Cd<sub>2</sub>Si<sub>2</sub>As<sub>3</sub>N in C2 / LDA (remark: doubtful: it includes the strain energy of another functional's geometry) / formation energy -0.24 eV/atom
LaNiSb in P6<sub>3</sub>mc / r²SCAN / field gradient Vzz (La) -2.85 ×10²¹ V/m² / field gradient's asymmetry (La) 0.00 / quadrupole coupling size (La) 14.2 MHz / highest NQR line (La) 3.05 MHz / field gradient Vzz (Ni) 5.15 ×10²¹ V/m² / field gradient's asymmetry (Ni) 0.00
BaTa<sub>2</sub>O<sub>6</sub> in P-31m, point defect Ta<sub>i</sub>, in the growth that favours it most / r2SCAN with HSE06 band edges / formation energy with Fermi level in mid gap -0.01 eV
FeBi<sub>2</sub> in I4/mcm / r²SCAN / states at Fermi level with spin-orbit coupling 0.56 per eV per atom